- orthorhombic Y₂AlS (No. 63): r²SCAN C11 69.0 GPa, C12 61.1 GPa, C13 78.1 GPa, C22 186 GPa, C23 25.5 GPa, C33 135 GPa
- triclinic BaRuO₄F (No. 2): r²SCAN C45 -0.3 GPa, C46 5.4 GPa, C56 0.6 GPa
- monoclinic C₁₂H₈CuN₆O₇ (No. 15): r2SCAN+rVV10 C46 -0.2 GPa
- C4H7N8NaO3 (P-1): r2SCAN+rVV10 C24 5.2 GPa, C25 1.5 GPa, C26 -4.5 GPa, C34 7.5 GPa, C35 4.2 GPa, C36 -0.3 GPa
- orthorhombic SmFeB₄ (No. 55): r²SCAN C11 484 GPa, C12 60.3 GPa, C13 73.1 GPa, C22 477 GPa, C23 80.1 GPa, C33 335 GPa
- tetragonal La₄MgAg (No. 123): r²SCAN C11 55.0 GPa, C12 20.2 GPa, C13 26.1 GPa, C33 38.4 GPa, C44 29.0 GPa, C66 22.7 GPa
- Sr2YVO6 (C2/m): r²SCAN C44 37.4 GPa, C55 86.2 GPa, C66 36.2 GPa, C15 11.0 GPa, C25 -14.8 GPa, C35 -19.8 GPa
- Cs2TiGe3O9 (P63/m): r²SCAN C11 124 GPa, C12 27.3 GPa, C13 46.2 GPa, C33 167 GPa, C44 42.0 GPa
- orthorhombic Ba₇Ca₅ (No. 65): r²SCAN C44 12.1 GPa, C55 11.8 GPa, C66 8.9 GPa
- Nb4NiP (P4/mcc): r²SCAN C11 336 GPa, C12 145 GPa, C13 132 GPa, C33 361 GPa, C44 109 GPa, C66 107 GPa
- triclinic C₇H₁₄Ag₂N₄S₂ (No. 2): r2SCAN+rVV10 C24 -2.1 GPa, C25 -3.8 GPa, C26 1.7 GPa, C34 -0.6 GPa, C35 -1.0 GPa, C36 2.6 GPa
- Sr2Fe2O5 (Fmmm): r2SCAN+U C44 68.7 GPa, C55 64.0 GPa, C66 47.9 GPa